Simulation summary

| Formula | Symmetry | Case | Theory | Remark | Result |
|---|---|---|---|---|---|
| aluminium arsenide (AlAs) | - | Mo diffusing interstitially, zinc-blende, q=0 | RPA+ on r2SCAN's orbitals | At the highest saddle the closed shell isn't the lowest electronic state; If the spin changes on the way, to 4 unpaired electrons, the barrier in r2SCAN could be as low as 2.25 eV; If the spin changes on the way, to 4 unpaired electrons, the barrier in HSE06 could be as low as 2.22 eV; If the spin changes on the way, to 2 unpaired electrons, the barrier in r2SCAN in the smaller cell could be as low as 2.72 eV | E_mig for diffusion in three dimensions 3.14 eV |
| orthorhombic yttrium(III) fluoride (YF3) | Pnma | Ni diffusing interstitially, orthorhombic, q=0 | r2SCAN meta-GGA | - | migration energy along [0 1 0] 0.77 eV; upper bound on the 3D migration barrier 1.15 eV |
| cubic yttrium sesquioxide (Y2O3) | Ia-3 | Au diffusing interstitially, bixbyite, q=+1 | HSE06 hybrid DFT | - | barrier to long-range migration in three dimensions 0.70 eV |
| strontium titanium trioxide (SrTiO3) | - | V(O)-mediated Cl(O) diffusion, tetragonal, q=+3 | CCSD(T) embedded in RPA+ | The guest and the vacancy have formal charges of one sign, so they may repel, and be kept together only by the definition; this method missed its lab check | E_mig for diffusion in three dimensions 0.59 eV |
| Si | Fd-3m | N migration by the vacancy mechanism, diamond-cubic, on Si's site, paired with a vacancy of Si, charge 0, unpaired electrons: 1 | r2SCAN meta-GGA | The program warned of excitonic_instability at the lowest form or on the highest hop, so an electronic state may not be the lowest | barrier to long-range migration in three dimensions 3.08 eV; max. E_TS over solute jumps 3.08 eV |
| disilicon dinitride oxide (Si2N2O) | - | Al diffusing interstitially, orthorhombic, q=+3 | r2SCAN meta-GGA | this method missed its lab check | migration energy along the [0 0 1] direction 0.82 eV |
| MgO | - | Cl migration by the vacancy mechanism, rock-salt, on O's site, paired with a vacancy of O, charge +3 | RPA+ on r2SCAN's orbitals | this method missed its lab check | E_mig for diffusion in three dimensions 2.14 eV |
| cubic zinc monoselenide (ZnSe) | F-43m | F diffusing interstitially, zinc-blende, q=-1 | r2SCAN meta-GGA | - | barrier to long-range migration in three dimensions 1.29 eV |
| rhombohedral NbTa3Li4O12 | R3 | Li diffusing interstitially, ion charge: 1, path: the easiest | HSE06 on a learned potential's paths | - | migration barrier E_m 0.72 eV |
| RbF | - | F migration by the vacancy mechanism, rock-salt, charge +1 | RPA+ on HSE06's orbitals | - | migration energy for a nearest-neighbour jump of 3.99 Å 0.65 eV |
| BN | - | Ni migration by the interstitial mechanism, zinc-blende, charge 0 | HSE06 hybrid DFT | this method missed its lab check | E_mig for diffusion in three dimensions 1.21 eV |
| CdTe | - | Ar migration by the interstitial mechanism, zinc-blende, charge 0 | RPA+ on r2SCAN's orbitals | this method missed its lab check | E_mig for diffusion in three dimensions 0.87 eV |
| tetragonal titanium(IV) oxide (TiO2) | I41/amd | V(Ti)-mediated Zr(Ti) diffusion, anatase, q=-4 | HSE06 hybrid DFT | The r2SCAN search in 96 sites also met a path whose top is at only about 2.0 eV | barrier to long-range migration in three dimensions 2.70 eV; max. E_TS over solute jumps 2.86 eV |
| Ti2C | Fd-3m | Ti migration by the vacancy mechanism, path: the easiest | r2SCAN on a learned potential's paths | - | migration barrier E_m 2.51 eV |
| hexagonal moly disulfide (MoS2) | P63/mmc | W diffusing interstitially, bulk 2H, q=0, unpaired electrons: 2 | r2SCAN meta-GGA | r2SCAN's barrier changed by +0.12 eV from the smaller supercell to the larger, so it may not be converged in the cell's size; In r2SCAN a form with the displaced host atom further from the guest, or the host further rearranged, lies up to 0.1 eV below the lowest compact form | migration barrier in the (0 0 1) plane 1.12 eV |
| silicon(IV) oxide (SiO2) | - | Zn diffusing interstitially, α-quartz, q=0 | CCSD(T) embedded in RPA+ | this method missed its lab check | migration energy along the [0 0 1] direction 0.07 eV |